formula	space group	theory	result
Mg$_{3}$STe$_{2}$	P3m1	r²SCAN	volume of the unit cell 356.3 Å³; number of atoms in the cell 12
PbAu2Cl4	P4/mmm	HSE	conventional cell volume (7 atoms) 207.8 Å³
NaZnAs	P63/mmc	PET-OMAD-S (machine-learned potential)	unit cell volume 130.8 Å³; number of atoms in the cell 6; volume per atom 21.80 Å³
FeSTe	Pmn2$_{1}$	GGA-PBEsol	unit cell volume (6 atoms) 100.4 Å³; volume per atom 16.73 Å³
RhS$_{4}$V	P4$_{1}$	r2SCAN+rVV10	unit cell volume 421.7 Å³; number of formula units Z 4
MgO$_{4}$Ru	Pnc2	r²SCAN	unit cell volume (Z = 2) 126.5 Å³
Ag$_{3}$Al$_{2}$PdZr$_{2}$	P3m1	SOGGA	cell volume V (Z = 1) 140.9 Å³
La$_{4}$N$_{8}$Pa$_{3}$Zr	R-3m	r²SCAN	cell volume (hexagonal axes, 48 atoms) 774.2 Å³
AuBa$_{6}$Zn$_{5}$	Cmmm	r²SCAN	unit cell volume (24 atoms) 804.2 Å³; volume per atom 33.51 Å³
Ag$_{2}$CuSb	Pmn2$_{1}$	GGA-PBEsol	unit cell volume (Z = 2) 138.3 Å³; volume per atom 17.28 Å³
BiClSe$_{4}$Th$_{3}$	Pm	HSEsol	unit cell volume 236.0 Å³; number of atoms in the cell 9; volume per atom 26.22 Å³
Au$_{7}$La$_{2}$Sb$_{3}$	R32	GGA-PBE	volume of the conventional unit cell (hexagonal axes, Z = 3) 848.9 Å³